First-principles data

Task: estimate the HSE06 result for triclinic CaGe2O5.
Answer: conventional cell volume 182.7 Å³ and number of atoms in the cell 16

Q: What does PBEsol give for LuBiO3 in R3c, No. 161?
A: The unit cell volume (hexagonal axes) is 445.6 Å³, the number of atoms in the cell is 30 and the volume per atom is 14.85 Å³.

Task: estimate the PBEsol result for Ir8Rh in I4/mmm, No. 139.
Answer: unit cell volume 251.7 Å³ and number of formula units Z 2

Task: estimate the PET-MAD-S 1.6 (machine-learned potential) result for ZnP2 in Pna21, No. 33.
Answer: cell volume 236.3 Å³, number of formula units Z 4 and volume per atom 19.69 Å³

Q: What does r²SCAN give for Pt5Sn in C2/m?
A: The unit cell volume (12 atoms) is 191.7 Å³.

Q: What does r²SCAN give for Lu4Al2O9 in P21/c, No. 14?
A: The cell volume (60 atoms) is 774.0 Å³ and the volume per atom is 12.90 Å³.

Task: estimate the r²SCAN+D3(BJ) result for Janus SnSSe in P3m1, No. 156.
Answer: conventional cell volume 73.61 Å³ and number of atoms in the cell 3

Task: estimate the PBEsol result for ScGaAlN3 in I4mm, No. 107.
Answer: unit-cell volume 117.2 Å³ and number of atoms in the cell 12

Task: estimate the BEEF-vdW result for PtRu in R-3m, No. 166.
Answer: unit cell volume (hexagonal axes, 6 atoms) 89.24 Å³

Q: What does MS-B86bl give for TaNiGe in P63mc, No. 186?
A: The cell volume V is 85.23 Å³ and the number of atoms in the cell is 6.

Task: estimate the r²SCAN+rVV10 result for Cs2TcP2 in Ibam, No. 72.
Answer: unit cell volume (20 atoms) 646.8 Å³

Q: What does r²SCAN give for HfCo2Ni2Ga3 in P-4m2, No. 115?
A: The unit cell volume is 101.1 Å³, the number of atoms in the cell is 8 and the volume per atom is 12.64 Å³.

Task: estimate the PET-OMat-S (machine-learned potential) result for WMoIrAg in Pmm2, No. 25.
Answer: cell volume V (Z = 1) 62.45 Å³

Q: What does EAM (force field) give for ZrAuCuNi3 in R3m?
A: The cell volume (hexagonal axes) is 242.1 Å³, the number of formula units Z is 3 and the volume per atom is 13.45 Å³.

Task: estimate the MACE-MPA-0 (machine-learned potential) result for Ru3Ni5Ge2Si2 in P3m1.
Answer: volume of the conventional unit cell 146.6 Å³ and number of formula units Z 1

Q: What does r²SCAN give for ScZrPt6 in Fm-3m, No. 225?
A: The conventional cell volume is 512.0 Å³, the number of formula units Z is 4 and the volume per atom is 16.00 Å³.